First-principles data

- SrAu2SnS4 [C2221]: r²SCAN unit cell volume (32 atoms) 789.1 Å³, volume per atom 24.66 Å³
- RuFe [Cmmm]: PBE cell volume V (4 atoms) 52.99 Å³
- BeZnTa6Ga2 [Amm2]: PET-OMat-S (machine-learned potential) cell volume (Z = 2) 322.7 Å³
- Re3SiAs6 [I4/mmm]: r2SCAN+rVV10 unit-cell volume 659.2 Å³, number of formula units Z 4
- rock-salt TiN [Fm-3m]: LDA volume of the unit cell (8 atoms) 72.74 Å³
- Ti3NbAl2Ru6 [C2/m]: PET-OMat-S (machine-learned potential) cell volume (24 atoms) 348.8 Å³, volume per atom 14.53 Å³
- B2 NiAl: r²SCAN unit cell volume 23.48 Å³, number of formula units Z 1
- InSbCl6 [R3]: r2SCAN+rVV10 unit cell volume (hexagonal axes, 24 atoms) 667.7 Å³, volume per atom 27.82 Å³
- Lu4FeC3 [Pm-3m]: r²SCAN unit-cell volume (8 atoms) 127.5 Å³
- B4N3P [P-43m]: PBEsol unit cell volume (8 atoms) 58.15 Å³
- Nb2Ni5Si3P3S2 [P3m1]: r²SCAN conventional cell volume (15 atoms) 216.4 Å³
- AlGaPN [I-4m2]: GAM conventional cell volume 208.4 Å³, number of atoms in the cell 16